Simulation summary

crystal, space group, method, result
Al3Ga2InP6, No. 5, r2SCAN, conventional cell volume 509.4 Å³; number of formula units Z 2
AlGa2SbAs2, No. 44, PET-OMat-S (machine-learned potential), conventional cell volume (Z = 2) 309.8 Å³; volume per atom 25.81 Å³
TiZrHf2N4, No. 99, HISS, conventional cell volume 88.89 Å³; number of formula units Z 1
CsOH·3H2O, No. 8, r2SCAN+rVV10, conventional cell volume 234.0 Å³; number of formula units Z 2; volume per atom 9.750 Å³